{"compound": "Al2 Au3 Cu3", "space_group": "Immm, #71", "method": "DFT (r2SCAN)", "number of 3d electrons per copper atom in filled states": 9.8, "mean energy of the filled copper 3d states measured from the Fermi level [eV]": -2.91, "number of 5d electrons per gold atom in filled states": 9.6, "mean energy of the filled gold 5d states measured from the Fermi level [eV]": -5.52, "number of 3p electrons per aluminum atom in filled states": 2.5, "mean energy of the filled aluminum 3p states measured from the Fermi level [eV]": -4.63}
{"compound": "Zr9Ta4Pt", "space_group": "P63/mmc", "method": "DFT (r2SCAN)", "V/N [Å³/atom]": 21.8}